{"formula": "CrAsO4", "sg": "P-421m", "xc": "PBE+U", "calculated band-gap energy [eV]": 1.12}